formula; symmetry; theory; surface semilocal electron affinity [eV]; surface semilocal ionisation energy [eV]
SrTiGeO5(100) slab; P2_1/c, No. 14; r²SCAN+rVV10; 3.73; 7.07